Calculated properties

At the r2SCAN+U level, NiCr3(SO4)6 in R3 shows a vibrational free energy (50 K) of 96 meV/atom, a vibrational free energy (100 K) of 94 meV/atom, a vibrational free energy (200 K) of 87 meV/atom, a vibrational free energy (298 K) of 74 meV/atom, a vibrational free energy (600 K) of 3 meV/atom and a vibrational free energy (1000 K) of -142 meV/atom.
At the SevenNet-0 (machine-learned potential) level, the point defect Al_Zn in Ga3 V1 Zn3 in R-3m (site fraction 1/12) shows a substitution energy of -0.12 eV.
According to rev-vdW-DF2, a sheet of InSbS4 in P2/m (3 layers) has a calculated smallest direct gap of 0.517 eV.
At the DFT (r2SCAN) level, Pd2 Sr1 Zr1 in P4/mmm shows a quadrupole coupling size (Zr) of 26.1 MHz, a highest NQR line (Zr) of 7.83 MHz, a field gradient Vzz (Pd) of -6.64 ×10²¹ V/m², a field gradient's asymmetry (Pd) of 0.00, a quadrupole coupling size (Pd) of 106 MHz and a highest NQR line (Pd) of 31.8 MHz.